1. TlHg3F7 in C2/m: r²SCAN unit-cell volume 358.4 Å³, number of formula units Z 2, volume per atom 16.29 Å³
2. CaIn2N2 in R-3m: r²SCAN unit-cell volume (hexagonal axes, 15 atoms) 236.4 Å³
3. Hg3USe2F6 in C2/m: r2SCAN+rVV10 unit-cell volume (24 atoms) 487.9 Å³, volume per atom 20.33 Å³
4. Sr4N2ClI in R-3m: PET-OMat-S (machine-learned potential) unit-cell volume (hexagonal axes) 612.6 Å³, number of atoms in the cell 24, volume per atom 25.53 Å³
5. Mg6SSe5 in C2/m: PET-OMAD-S (machine-learned potential) unit-cell volume 473.5 Å³, number of formula units Z 2, volume per atom 19.73 Å³
6. Cr3NiN in P2_1/m: r²SCAN unit-cell volume (10 atoms) 111.6 Å³
7. IrFeZn6 in Pmm2: MACE-MPA-0 (machine-learned potential) (remark: not the ground state) unit-cell volume 110.5 Å³, number of atoms in the cell 8
8. BaAg6In4 in P-6: r²SCAN unit-cell volume 249.8 Å³, number of formula units Z 1
9. Mn6Fe3Se10 in C222: r²SCAN unit-cell volume (38 atoms) 935.9 Å³, volume per atom 24.63 Å³
10. Mn2N in P6_3/mmc: PET-OMat-S (machine-learned potential) unit-cell volume 52.61 Å³, number of atoms in the cell 6
11. Nd2PdPb in C2/c: r²SCAN unit-cell volume 1365 Å³, number of atoms in the cell 48
12. Y6Zn4AlGa in C2/m: HSE unit-cell volume 555.2 Å³, number of formula units Z 2